DFT results

According to PBEsol+DMFT, Mg4NiPtS8 [#12] has a Sommerfeld constant of 9.44 mJ/(mol K²).

At the PBEsol+DMFT level, TbRu2B2 [#139] (-1.5% uniaxial deformation along [110]) shows a Sommerfeld constant of 8.905 mJ/(mol K²).

At the PBEsol+DMFT level, PdSe2F [C2221] (+3% uniaxial strain along [100], other dimensions held) shows a Sommerfeld constant of 4.548 mJ/(mol K²).

At the r²SCAN level, CuMnPu2O8 [Cmmm] shows an E above hull of 148 meV atom⁻¹, an E_coh per atom of 5.30 eV per atom, a DOS(E_F) of 0.34 per eV per atom, a Sommerfeld parameter γ from the bare DOS at E_F of 9.6 mJ/(mol K²), a density of 8.46 g/cm³ and an energy of formation including the spin-orbit interaction of -2.342 eV per atom.

Measurements on FeAs2 (Pnnm) find a heat capacity of 74.4 J/(mol K) (löllingite, natural mineral) and a standard entropy of 80.06 J/(mol K) (loellingite, 298 K). According to GGA-PBEsol, loellingite iron diarsenide (FeAs2) has a lowest q = 0 optical phonon frequency ν_opt (minus sign if imaginary) of 128.5 cm-1, an α_V/3 (300 K) of 7.620 ×10⁻⁶ K⁻¹, an average Grüneisen parameter at 300 K of 1.428, a heat capacity at constant pressure (300 K) of 67.92 J/(mol K) and an entropy (298.15 K) of 76.05 J/(mol K).

At the r²SCAN level, Gd2MoO3(SeO3)3 [P-1] shows a vib. entropy (50 K) of 27 J/(mol K), a vib. entropy (100 K) of 99 J/(mol K), a vib. entropy (200 K) of 248 J/(mol K), a vib. entropy (298 K) of 373 J/(mol K), a vib. entropy (600 K) of 639 J/(mol K) and a vib. entropy (1000 K) of 855 J/(mol K).

At the r2SCAN+rVV10 level, Cs2Pd2NpSe4 [#12] shows an E above hull of 74 meV atom⁻¹, an E_coh per atom of 4.06 eV per atom, a DOS(E_F) of 0.36 per eV per atom, a Sommerfeld parameter γ from the bare DOS at E_F of 7.65 mJ/(mol K²), a density of 6.70 g/cm³ and an energy of formation including the spin-orbit interaction of -1.137 eV per atom.

At the PBEsol+DMFT level, TaMoWReSe8 [#25] shows a Sommerfeld constant of 14.10 mJ/(mol K²).

According to r²SCAN, Ni5RuGa6 [#65] has an E above hull of 55 meV atom⁻¹, an E_coh per atom of 4.23 eV per atom, a DOS(E_F) of 0.44 per eV per atom, a Sommerfeld parameter γ from the bare DOS at E_F of 12.6 mJ/(mol K²) and a density of 9.19 g/cm³.

At the r²SCAN level, Y3SnS2 [#164] shows an E above hull of 86 meV atom⁻¹, an E_coh per atom of 5.33 eV per atom, a DOS(E_F) of 0.60 per eV per atom, a Sommerfeld parameter γ from the bare DOS at E_F of 8.46 mJ/(mol K²), a density of 5.22 g/cm³ and an energy of formation including the spin-orbit interaction of -1.744 eV per atom.

According to r²SCAN, Ba2ScIrO6 [Fm-3m] has a vib. entropy (50 K) of 16 J/(mol K), a vib. entropy (100 K) of 60 J/(mol K), a vib. entropy (200 K) of 152 J/(mol K), a vib. entropy (298 K) of 227 J/(mol K), a vib. entropy (600 K) of 383 J/(mol K) and a vib. entropy (1000 K) of 507 J/(mol K).

According to r²SCAN, ordered Ba0.5Sr0.25Ca0.25 [#65] has an E above hull of 25 meV atom⁻¹, an E_coh per atom of 1.98 eV per atom, a DOS(E_F) of 0.86 per eV per atom, a Sommerfeld parameter γ from the bare DOS at E_F of 2.02 mJ/(mol K²) and a density of 2.92 g/cm³.

At the r²SCAN level, ScNiRu2B [#123] shows an E above hull of 90 meV atom⁻¹, an E_coh per atom of 5.93 eV per atom, a DOS(E_F) of 0.58 per eV per atom, a Sommerfeld parameter γ from the bare DOS at E_F of 6.80 mJ/(mol K²) and a density of 8.12 g/cm³.

As measured, BaSi (Cmcm) has a density of 4.433 g/cm³ (X-ray). At the r²SCAN level, barium monosilicide (BaSi) [#62] shows an E above hull of 11 meV atom⁻¹, an E_coh per atom of 3.87 eV per atom, a DOS(E_F) of 0.18 per eV per atom, a Sommerfeld parameter γ from the bare DOS at E_F of 0.84 mJ/(mol K²) and a density of 4.39 g/cm³.

Experiment gives unstrained MoC0.5 (α-Mo2C, orthorhombic, Pbcn) a Sommerfeld coefficient of 3.41 mJ/(mol K²) (carbon ordered, low-temperature heat capacity). According to PBEsol+DMFT, dimolybdenum carbide (Mo2C) [#164] (lattice fixed to that of Ta2C) has a Sommerfeld constant of 4.659 mJ/(mol K²).

At the GGA-PBEsol level, Li6H5F [#12] (remark: doubtful) shows an α_V/3 (300 K) of 28.45 ×10⁻⁶ K⁻¹, an average Grüneisen parameter at 300 K of 1.189, a heat capacity at constant pressure (300 K) of 179.2 J/(mol K) and an entropy (298.15 K) of 125.3 J/(mol K).